Formula, Space group, System, Theory, Remark, Result
Cu3 Nb1 Se1 Te3, R3m, "(101̄1) surface plane, a half-occupied layer of Cu termination above 2 Te, from the bulk band edges", r2SCAN+rVV10, -, surface ionization energy 4.35 eV
YBiTe₃ (yttrium bismuth telluride), R3m, (112̄0) surface plane, r2SCAN+D4, -, surface energy 0.65 J/m²
TlTiSnCl₆ (thallium titanium tin chloride), C2/c, -, DFT-HSE06, -, computed least direct gap 2.59 eV; computed band gap with spin-orbit coupling 2.51 eV
Cu₂NpRuO₈ (copper neptunium ruthenium oxide), Cmmm, -, r2SCAN+U, -, site moments (Np) 0.95 μB
La₂US₅ (lanthanum uranium sulfide), Pnma, -, DFT-r2SCAN, -, effective density of valence states at 300 K 5.9e+19 per cm³; distance to the next valence band of its spin 0.00 eV; distance to the valence top of the other spin 1.01 eV
R-3m BaNiF6(11-20) on P-3m1 CaZn2P2(0001), -, -, r2SCAN+rVV10, -, work of separation 0.870 J/m²; shortest distance across 2.01 Å; interface dipole 2.24 eV
NbP₂ (niobium phosphide), C2/m, -, DFT-r2SCAN, -, states at the Fermi level 0.041 per eV per atom
TlIn₅S₇ (thallium indium sulfide), P2₁/m, -, DFT-r2SCAN, -, energy above hull 0.0 meV/atom; cohesive energy 3.41 eV/atom; density 5.41 g/cm³; formation energy with spin-orbit coupling -0.726 eV/atom
Au1 Ge1 Se3, P1̄, -, r2SCAN+rVV10, -, density 6.25 g/cm³; energy above competing phases 62 meV/atom; cohesive energy 3.35 eV/atom
As4 Cd3 Hg1 Sb4, R3m, biaxially strained by +3% in the (0001) plane, DFT-r2SCAN, -, lattice constant a 8.055 Å; lattice constant c 17.11 Å; density 6.866 g/cm³; mean distance to the nearest neighbour 2.855 Å; shortest distance from Cd to its first shell of neighbours 2.960 Å; longest distance from Cd to its first shell of neighbours 3.270 Å
intermetallic LiLuNiPb, F4̄3m, biaxially strained by +0.5% in the (001) plane, PBEsol+DMFT, -, largest lasting moment of a d shell in the paramagnet 0.019 μB; largest instantaneous moment of a d shell 0.975 μB
thiospinel CuCr₂S₄, -, -, DFT-r2SCAN, -, highest mode slope 7.4 cm-1/GPa; highest mode Gruneisen parameter 1.87; least Gruneisen parameter of modes from 50 cm-1 -0.2; bulk modulus 98 GPa
CeRuS3, Pnma, -, DFT-r2SCAN, -, energy above hull 88 meV/atom; cohesive energy 5.27 eV/atom; density 6.04 g/cm³
Bi2 Cu1 O12 Se4, P2₁/c, -, DFT-r2SCAN, -, energy above hull 0.0 meV/atom; cohesive energy 3.76 eV/atom; density 5.66 g/cm³; formation energy with spin-orbit coupling -0.927 eV/atom
Ba₄La₃F₁₇ (barium lanthanum fluoride), P1, "F vacancy defect, 1a site, fractional coordinates 0.52, -0.0, 0.83, growth limit where the defect forms most readily", r2SCAN with HSE06 band edges, further charges may be stable, formation energy with Fermi level in mid gap -2.71 eV
Ge1 Te3 Y4, Cmmm, -, r2SCAN+rVV10, -, interband ε2 (3 eV) 5.8; interband ε2 (5 eV) 10